Formula, Symmetry, Method, Energy separation to the next valence band of the same spin [eV]
Li₄CrNbO₆, "C2, No. 5", r2SCAN+U, 0.00
cavoite (CaV₃O₇), -, r2SCAN+U, 0.00